Computed values

We ran HSE06 hybrid DFT on Bi1 Ga1 In4 P4 (R3m) (-3% biaxial strain in the (0001) plane) and found that its density of states N(E) averaged over approximately E_F ± 0.2 eV is 0.149 states/eV per atom.